Crystal & Symmetry & experiment & Functional & Result \\
\hline
sodium osmium oxide (Na$_{2}$OsO$_{5}$) & Cc, no. 9 & - & r2SCAN shifted to the HSE06 gap & n (E ∥ c, λ = 589 nm) 2.09; index of refraction for 589 nm light polarized perpendicular to the bc-plane 2.33; n$_{b}$(589 nm) 2.35 \\
cesium potassium protactinium fluoride (CsKPaF$_{6}$) & P$\bar{3}$1c, no. 163 & - & r2SCAN shifted to the HSE06 gap & refractive index for 589 nm light polarised normal to the c axis 1.42; n (E ∥ c, λ = 589 nm) 1.40 \\
calcium scandium osmium oxide (Ca$_{2}$ScOsO$_{6}$) & P2$_{1}$/c, no. 14 & - & r2SCAN shifted to the HSE06 gap & real part of the refractive index at 589 nm with the electric field 14° off the a axis 2.32; n$_{b}$(589 nm) 2.35; RI at 589 nm (21° from the c axis) 2.43 \\
Li$_{2}$B$_{2}$S$_{5}$ & Cmcm, no. 63 & - & r2SCAN shifted to the HSE06 gap & refractive index at 589 nm for light polarized along a 2.35; n$_{b}$(589 nm) 2.13; n (E ∥ c, λ = 589 nm) 1.87 \\
SrTe3O8 & C2/c & - & r2SCAN shifted to the HSE06 gap & n$_{b}$(589 nm) 2.04; RI at 589 nm (29° from the c axis) 2.05; real part of the refractive index at 589 nm with the electric field 55° off the a axis 2.20 \\
SrGe$_{2}$O$_{5}$ & P$\bar{1}$, no. 2 & - & r2SCAN shifted to the HSE06 gap & real part of the refractive index at 589 nm with the electric field 46° off the a axis 1.84; RI at 589 nm (50° from the c axis) 1.87; index of refraction at 46° to the b-axis for a wavelength of 589 nm 1.88 \\
indium telluride chloride (InTeCl) & P2$_{1}$/c, no. 14 & - & r2SCAN+rVV10 shifted to the HSE06 gap & index of refraction for 589 nm light polarized perpendicular to the bc-plane 2.63; n$_{b}$(589 nm) 2.77; n (E ∥ c, λ = 589 nm) 2.80 \\
ZnTiSb$_{2}$O$_{6}$ & Pm, no. 6 & - & r2SCAN shifted to the HSE06 gap & real part of the refractive index at 589 nm with the electric field 39° off the a axis 2.13; n$_{b}$(589 nm) 2.26; RI at 589 nm (43° from the c axis) 2.29 \\
lithium cobalt ruthenium oxide (Li$_{4}$CoRuO$_{6}$) & C2, no. 5 & - & r2SCAN+U shifted to the HSE06 gap & refractive index at 589 nm normal to the ab plane 2.33; n$_{b}$(589 nm) 2.54; refractive index at 589 nm for light polarized along a 2.57 \\
SrCa3N2I2 & P3m1 & - & r2SCAN shifted to the HSE06 gap & refractive index for 589 nm light polarised normal to the c axis 2.32; n (E ∥ c, λ = 589 nm) 2.39 \\
MgSiSe3 & P21/c & - & r2SCAN+rVV10 shifted to the HSE06 gap & RI at 589 nm (26° from the c axis) 2.50; n$_{b}$(589 nm) 2.51; real part of the refractive index at 589 nm with the electric field 49° off the a axis 2.57 \\
TiV2Cl6 & C2/m & - & r2SCAN+U+rVV10 shifted to the HSE06 gap & real part of the refractive index at 589 nm with the electric field 27° off the a axis 1.87; RI at 589 nm (42° from the c axis) 1.98; n$_{b}$(589 nm) 2.02 \\
orthorhombic silver indium sulfide & - & AgInS2 (chalcopyrite, I-42d): refractive index 2.5 & r2SCAN shifted to the HSE06 gap & refractive index at 589 nm for light polarized along a 2.61; n$_{b}$(589 nm) 2.65; n (E ∥ c, λ = 589 nm) 2.68 \\
C11H14N2O6S & P21 & - & r2SCAN+rVV10 shifted to the HSE06 gap & RI at 589 nm (17° from the c axis) 1.60; n$_{b}$(589 nm) 1.69; real part of the refractive index at 589 nm with the electric field 34° off the a axis 1.81 \\
Cs3BiCl6 & C2/c & refractive index 1.754 (at 589 nm, greatest principal value) & r2SCAN shifted to the HSE06 gap+SOC & RI at 589 nm (10° from the c axis) 1.86; n$_{b}$(589 nm) 1.86; real part of the refractive index at 589 nm with the electric field 20° off the a axis 1.88 \\
lead protactinium oxide (PbPa$_{2}$O$_{6}$) & P$\bar{3}$m1, no. 164 & - & r2SCAN shifted to the HSE06 gap & refractive index for 589 nm light polarised normal to the c axis 2.31; n (E ∥ c, λ = 589 nm) 2.44 \\
C20H24N6NiO4 & P-1 & - & r2SCAN+rVV10 shifted to the HSE06 gap & real part of the refractive index at 589 nm with the electric field 44° off the a axis 1.73; RI at 589 nm (34° from the c axis) 1.90; index of refraction at 24° to the b-axis for a wavelength of 589 nm 2.07 \\
Ni(HSeO$_{3}$)$_{2}$·4H$_{2}$O & C2/c, no. 15 & - & r2SCAN+U+rVV10 shifted to the HSE06 gap & n$_{b}$(589 nm) 1.61; real part of the refractive index at 589 nm with the electric field 23° off the a axis 1.66; RI at 589 nm (14° from the c axis) 1.70 \\
CaAl2Se4 & Cccm & - & r2SCAN+rVV10 shifted to the HSE06 gap & refractive index at 589 nm for light polarized along a 2.53; n$_{b}$(589 nm) 2.41; n (E ∥ c, λ = 589 nm) 2.41 \\
Ra2SrSe3 & P-3m1 & - & r2SCAN+rVV10 shifted to the HSE06 gap & refractive index for 589 nm light polarised normal to the c axis 2.29; n (E ∥ c, λ = 589 nm) 2.30 \\
diphosphorus tetrabromide (P$_{2}$Br$_{4}$) & P$\bar{1}$, no. 2 & - & r2SCAN+rVV10 shifted to the HSE06 gap & real part of the refractive index at 589 nm with the electric field 24° off the a axis 1.95; RI at 589 nm (37° from the c axis) 2.19; index of refraction at 16° to the b-axis for a wavelength of 589 nm 2.33 \\
BiHgInS4 & Imma & - & r2SCAN+rVV10 shifted to the HSE06 gap & refractive index at 589 nm for light polarized along a 3.52; n$_{b}$(589 nm) 3.33; n (E ∥ c, λ = 589 nm) 3.42 \\
C$_{24}$H$_{32}$FeN$_{8}$O$_{4}$ & P$\bar{1}$, no. 2 & - & r2SCAN+rVV10 shifted to the HSE06 gap & n(589 nm, E nearly ⊥ ac) 1.57; real part of the refractive index at 589 nm with the electric field 10° off the a axis 1.81; RI at 589 nm (10° from the c axis) 1.86 \\
C$_{6}$Br$_{2}$F$_{4}$ & P2$_{1}$/c, no. 14 & - & r2SCAN+rVV10 shifted to the HSE06 gap & RI at 589 nm (43° from the c axis) 1.65; n$_{b}$(589 nm) 1.83; real part of the refractive index at 589 nm with the electric field 38° off the a axis 1.90 \\
Rb$_{3}$NpGe$_{2}$O$_{8}$ & C2/m, no. 12 & - & r2SCAN shifted to the HSE06 gap & n (E ∥ c, λ = 589 nm) 1.77; n$_{b}$(589 nm) 1.78; index of refraction for 589 nm light polarized perpendicular to the bc-plane 1.84 \\
CaNiUS3 & Cmcm & - & r2SCAN shifted to the HSE06 gap & refractive index at 589 nm for light polarized along a 2.82; n$_{b}$(589 nm) 3.05; n (E ∥ c, λ = 589 nm) 3.42 \\
FeU2S5 (iron uranium sulfide) & C2/c & - & r2SCAN shifted to the HSE06 gap & real part of the refractive index at 589 nm with the electric field 39° off the a axis 3.69; n$_{b}$(589 nm) 3.70; RI at 589 nm (47° from the c axis) 4.55 \\
La$_{6}$FeGe$_{2}$S$_{14}$ & P3, no. 143 & - & r2SCAN shifted to the HSE06 gap & refractive index for 589 nm light polarised normal to the c axis 2.49; n (E ∥ c, λ = 589 nm) 2.46 \\
C$_{17}$H$_{13}$BF$_{2}$N$_{2}$O & P$\bar{1}$, no. 2 & - & r2SCAN+rVV10 shifted to the HSE06 gap & real part of the refractive index at 589 nm with the electric field 11° off the a axis 1.53; RI at 589 nm (44° from the c axis) 2.00; index of refraction at 37° to the b-axis for a wavelength of 589 nm 2.99 \\
intermetallic Cs$_{3}$Rb$_{3}$Bi$_{2}$ & P3m1, no. 156 & - & r2SCAN+rVV10 shifted to the HSE06 gap & refractive index for 589 nm light polarised normal to the c axis 2.35; n (E ∥ c, λ = 589 nm) 2.55 \\
indium arsenate (InAsO$_{4}$) & Cmcm, no. 63 & - & r2SCAN shifted to the HSE06 gap & refractive index at 589 nm for light polarized along a 1.81; n$_{b}$(589 nm) 1.83; n (E ∥ c, λ = 589 nm) 1.87 \\
lead(II) thiocyanate (Pb(SCN)2) & C2/c, no. 15 & - & r2SCAN shifted to the HSE06 gap+SOC & RI at 589 nm (19° from the c axis) 2.04; real part of the refractive index at 589 nm with the electric field 17° off the a axis 2.70; n$_{b}$(589 nm) 2.86 \\